Simulation summary

Q: What does r²SCAN give for Al₈Ge (space group I4/mmm, No. 139)?
A: The energy above hull is 68 meV/atom, the cohesive energy is 3.56 eV/atom, the states at Fermi level is 0.37 per eV per atom, the unenhanced Sommerfeld coefficient is 7.74 mJ/(mol K²) and the density is 3.30 g/cm³.

Task: estimate the r²SCAN result for FePdPt₂ (space group P4/mmm, No. 123).
Answer: energy above hull 0.0 meV/atom, cohesive energy 5.29 eV/atom, states at Fermi level 0.65 per eV per atom, unenhanced Sommerfeld coefficient 6.08 mJ/(mol K²), density 15.79 g/cm³ and formation energy with spin-orbit coupling -0.244 eV/atom

Task: estimate the r²SCAN result for Er₂O₂Se (space group P3̄m1, No. 164).
Answer: vibrational entropy (50 K) 11.0 J/(mol K), vibrational entropy (100 K) 40.0 J/(mol K), vibrational entropy (200 K) 93.0 J/(mol K), vibrational entropy (298 K) 133.0 J/(mol K), vibrational entropy (600 K) 213.0 J/(mol K) and vibrational entropy (1000 K) 275.0 J/(mol K)

Q: What does r²SCAN give for Nb8Co2PdSb4 (space group I-42m)?
A: The energy above hull is 63 meV/atom, the cohesive energy is 5.32 eV/atom, the states at Fermi level is 0.72 per eV per atom, the unenhanced Sommerfeld coefficient is 25.5 mJ/(mol K²), the density is 8.86 g/cm³ and the formation energy with spin-orbit coupling is -0.309 eV/atom.

Task: estimate the r²SCAN result for Hf₂TiNi₂Rh₂As₄ (space group Pm, No. 6).
Answer: vibrational entropy (50 K) 32 J/(mol K), vibrational entropy (100 K) 118 J/(mol K), vibrational entropy (200 K) 264 J/(mol K), vibrational entropy (298 K) 363 J/(mol K), vibrational entropy (600 K) 549 J/(mol K) and vibrational entropy (1000 K) 688 J/(mol K)

Task: estimate the r2SCAN+U result for Ni₂Co₃O₈ (space group P1̄, No. 2).
Answer: isochoric heat capacity (50 K) 14 J/(mol K), isochoric heat capacity (100 K) 61 J/(mol K), isochoric heat capacity (200 K) 161 J/(mol K), isochoric heat capacity (298 K) 225 J/(mol K), isochoric heat capacity (600 K) 294 J/(mol K) and isochoric heat capacity (1000 K) 312 J/(mol K)

Task: estimate the r²SCAN result for CuGaGe (space group F4̄3m, No. 216).
Answer: lowest optical phonon at the zone centre (negative if imaginary) 143.8 cm⁻¹, mean linear thermal expansion coefficient at 300 K 16.89 10⁻⁶/K, mean Grüneisen parameter at 300 K 1.958, heat capacity at constant pressure at 300 K 74.40 J/(mol K) and entropy at 298.15 K 111.84 J/(mol K)

Task: estimate the PBEsol+DMFT result for TiMn₂Ga (space group Fm3̄m, No. 225) (-2.4% biaxial strain in the (001) plane).
Answer: electronic heat capacity coefficient γ 60.08 mJ/(mol K²)

Q: What does PBEsol+DMFT at 600 K with a fixed double counting, paramagnetic give for C14 NbCo2 (space group P63/mmc)?
A: The paramagnet's gap by DMFT is 0.0 eV, the mass enhancement by DMFT is 1.46, the electronic heat capacity coefficient γ by DMFT, per formula unit is 18.6 mJ/(mol K²), the largest instantaneous local moment along one axis by DMFT is 1.76 μB and the paramagnet's largest lasting local moment along one axis by DMFT is 0.38 μB.
Experiment gives NbCo2 (MgCu2 type, Fd-3m) a band gap of 0 eV (a metal, no gap) and a Sommerfeld coefficient of 18.9 mJ/(mol K²).

Task: estimate the PBEsol+DMFT result for Sc3RuAg2 (space group P4/mmm).
Answer: electronic heat capacity coefficient γ 10.188 mJ/(mol K²)

Task: estimate the r²SCAN result for La₂Pt₄AuGa₃ (space group P4̄m2, No. 115).
Answer: energy above hull 27 meV/atom, cohesive energy 5.24 eV/atom, states at Fermi level 0.35 per eV per atom, unenhanced Sommerfeld coefficient 8.3 mJ/(mol K²), density 12.3 g/cm³ and formation energy with spin-orbit coupling -0.971 eV/atom

Q: What does PBEsol+DMFT give for L12 VPt₃?
A: The electronic heat capacity coefficient γ is 42.44 mJ/(mol K²).

Q: What does r²SCAN give for Cu₃GaCr₈Se₁₆ (space group R3m, No. 160)?
A: The energy above hull is 2 meV/atom, the cohesive energy is 3.71 eV/atom, the states at Fermi level is 0.31 per eV per atom, the unenhanced Sommerfeld coefficient is 20.4 mJ/(mol K²) and the density is 5.67 g/cm³.

Q: What does r²SCAN give for Cr3FePd12 (space group P4/mmm)?
A: The energy above hull is 7 meV/atom, the cohesive energy is 4.17 eV/atom, the states at Fermi level is 1.19 per eV per atom, the unenhanced Sommerfeld coefficient is 44.8 mJ/(mol K²) and the density is 10.53 g/cm³.

Q: What does r2SCAN+rVV10 give for a-SiLaBOx (Si:La:B = 60:24:16) (remark: a learned potential made the glass)?
A: The vibrational entropy at 300 K is 2.01 k_B per atom and the zero-point energy is 96.5 meV/atom.

Task: estimate the r²SCAN result for Co₅Si (space group Cmmm, No. 65).
Answer: energy above hull 23 meV/atom, cohesive energy 4.85 eV/atom, states at Fermi level 0.70 per eV per atom, unenhanced Sommerfeld coefficient 9.90 mJ/(mol K²) and density 8.23 g/cm³

Q: What does GGA-PBEsol give for A15 Mo?
A: The lowest optical phonon at the zone centre (negative if imaginary) is 121.9 cm⁻¹, the mean linear thermal expansion coefficient at 300 K is 4.904 10⁻⁶/K, the mean Grüneisen parameter at 300 K is 1.598, the heat capacity at constant pressure at 300 K is 23.93 J/(mol K) and the entropy at 298.15 K is 30.18 J/(mol K).
Experimentally, Mo (Im-3m) has a Grüneisen parameter of 1.58, a heat capacity of 24.9 J/(mol K) (294 K, drawn) and a standard entropy of 6.83 cal/(mol K) (298 K, low-temperature calorimetry). Experimentally, Mo (phase not stated) has a linear thermal expansion coefficient of 5 10⁻⁶/K (nominal value, reference material for 293-2500 K).

Q: What does PBEsol+DMFT give for a free-standing 2D crystal of HfZrNbS₆ (space group P312, No. 149) (1 layer)?
A: The electronic heat capacity coefficient γ is 13.950 mJ/(mol K²).

Task: estimate the r2SCAN+rVV10, quasi-harmonic to first order, at constant pressure, with the electrons' part, if any result for ZnIn2GeN4 (space group I-4).
Answer: heat capacity at constant pressure at 300 K by r2SCAN 148.8 J/(mol K)

Task: estimate the r²SCAN result for Pd4InGa3 (space group R3).
Answer: energy above hull 24 meV/atom, cohesive energy 4.03 eV/atom, states at Fermi level 0.28 per eV per atom, unenhanced Sommerfeld coefficient 5.20 mJ/(mol K²) and density 9.98 g/cm³

Task: estimate the r²SCAN result for Ba₂HgF₈ (space group Immm, No. 71).
Answer: energy above hull 7 meV/atom, cohesive energy 3.82 eV/atom, states at Fermi level 0.56 per eV per atom, unenhanced Sommerfeld coefficient 14.5 mJ/(mol K²), density 6.22 g/cm³ and formation energy with spin-orbit coupling -2.777 eV/atom

Q: What does PBEsol+DMFT give for RuNi₅Cu₂ (space group Immm, No. 71)?
A: The electronic heat capacity coefficient γ is 39.168 mJ/(mol K²).

Q: What does r²SCAN give for LaRhPtIn (space group P6̄m2, No. 187)?
A: The energy above hull is 63 meV/atom, the cohesive energy is 5.21 eV/atom, the states at Fermi level is 0.50 per eV per atom, the unenhanced Sommerfeld coefficient is 4.76 mJ/(mol K²), the density is 10.64 g/cm³ and the formation energy with spin-orbit coupling is -0.826 eV/atom.

Task: estimate the PBEsol+DMFT result for Ni₇Sn (space group Fm3̄m, No. 225) (at 1.5 GPa).
Answer: electronic heat capacity coefficient γ 78.768 mJ/(mol K²)